When CsNbMoN4 [P31c] is calculated with r²SCAN, the relative coherence contribution to the lattice thermal conductivity at room temperature (r2SCAN) is 22 %, the mean phonon Γ/ω (r2SCAN, 300 K) is 5.2 %, the max. principal κ_L (300 K, BTE, r2SCAN) is 2.79 W m⁻¹ K⁻¹, the phonon mean-free-path at a normalised accumulated thermal conductivity of 0.5 at room temperature (Peierls–Boltzmann equation, r²SCAN) is 2.6 nm, the directionally averaged lattice thermal conductivity κ_l at room temperature for a monoisotopic composition (Peierls–Boltzmann equation, r2SCAN) is 2.00 W m⁻¹ K⁻¹ and the four-phonon scattering fraction for heat-carrying modes at room temperature from the Boltzmann transport equation with r2SCAN is 30 %. When Na3BiO4 [P2/c] is calculated with r²SCAN, the relative coherence contribution to the lattice thermal conductivity at room temperature (r2SCAN) is 10 %, the mean phonon Γ/ω (r2SCAN, 300 K) is 2.9 %, the max. principal κ_L (300 K, BTE, r2SCAN) is 3.41 W m⁻¹ K⁻¹, the phonon mean-free-path at a normalised accumulated thermal conductivity of 0.5 at room temperature (Peierls–Boltzmann equation, r²SCAN) is 21.9 nm, the directionally averaged lattice thermal conductivity κ_l at room temperature for a monoisotopic composition (Peierls–Boltzmann equation, r2SCAN) is 2.91 W m⁻¹ K⁻¹ and the four-phonon scattering fraction for heat-carrying modes at room temperature from the Boltzmann transport equation with r2SCAN is 11 %.